{"formula": "Lu2Pd2Ge", "sg": "Immm", "xc": "MACE-MPA-0 (machine-learned potential)", "bulk modulus B0 [GPa]": 104}
{"formula": "NiGe(BO3)2", "sg": "R-3", "xc": "r2SCAN+U shifted to the HSE06 gap", "refractive index n (λ → ∞)": 1.82, "high-frequency dielectric constant": 3.32, "real refractive index (589 nm)": 1.84, "long-wavelength birefringence": 0.079, "589 nm birefringence": 0.083, "Abbe number": 61}
{"formula": "Na2YBiTe4", "sg": "P2/m", "xc": "PBEsol", "bulk modulus B0 [GPa]": 31}
{"formula": "CeAg2In", "sg": "P42/mmc", "xc": "r²SCAN", "remark": "doubtful: it includes the strain energy of another functional's geometry", "energy relative to the ordered Fm-3m structure [meV atom⁻¹]": 236.1}
{"formula": "La3Y13O24", "sg": "P1", "xc": "r²SCAN", "wavenumber of the most intense Raman band [cm⁻¹]": 355, "percent area of the most intense Raman band": 13, "Raman scattering efficiency S of the strongest mode [×10⁻⁹ per cm per sr]": 34, "combined scattering efficiency of all Raman-active modes [×10⁻⁹ per cm per sr]": 270, "mean optical dielectric constant": 3.82}
{"formula": "NaAgVBr6", "sg": "C2", "xc": "r2SCAN+U+rVV10", "calculated minimum direct band gap [eV]": 0.32}
{"formula": "barium stannate (BaSnO3)", "sg": "C2/c", "xc": "r²SCAN", "energy above the convex hull [meV atom⁻¹]": 136, "cohesion energy [eV per atom]": 5.09, "mass density [g/cm^3]": 6.06, "heat of formation with spin-orbit effects included [eV per atom]": -2.323, "experimental value": "BaSnO3 (cubic, Pm-3m): density = 7.24 g/cm³ (298 K)"}
{"formula": "niobium digermanide (NbGe2)", "sg": "I4/mmm", "case": "in the VGe2 lattice", "xc": "LDA", "remark": "without LO-TO splitting", "highest-frequency Γ mode without LO–TO splitting [cm⁻¹]": 262}
{"formula": "C16H14O2", "sg": "P21", "xc": "r2SCAN+rVV10", "mean atoms-in-molecules (AIM) basin volume for C [Å³]": 10.6, "mean atoms-in-molecules (AIM) basin volume for H [Å³]": 6.3, "mean atoms-in-molecules (AIM) basin volume for O [Å³]": 16.3}
{"formula": "TiSnS2Se2", "sg": "Pm", "xc": "r²SCAN", "remark": "doubtful: it includes the strain energy of another functional's geometry", "E_f [eV per atom]": -0.9}
{"formula": "Eu3As2S8", "sg": "R-3c", "case": "T = 300 K", "xc": "r2SCAN+rVV10", "frequency at 50% cumulative lattice thermal conductivity [cm⁻¹]": 29, "frequency at 90% cumulative lattice thermal conductivity [cm⁻¹]": 126}
{"formula": "zinc selenide (ZnSe)", "case": "migration of the Hf interstitial, zinc-blende, q = +2", "xc": "r²SCAN", "remark": "this method missed its lab check", "3D migration barrier [eV]": 0.73}